First-principles data

WMo6 (R-3m, rhombohedral) / PET-OMat-S (machine-learned potential) / formation energy from the elements 0.0 eV atom⁻¹
YNiGa3Al (Cmcm, orthorhombic) / DFT (r2SCAN) / mean atomic volume 17 Å³ per atom
Y2SbSe (R-3m) / DFT (r2SCAN) / compression modulus 71 GPa
Zn2SbAs (P212121) / r2SCAN+rVV10 / ρ 6.31 g/cm3 / E_hull (compound itself excluded from the hull) 43 meV per atom / cohesion energy 2.41 eV atom⁻¹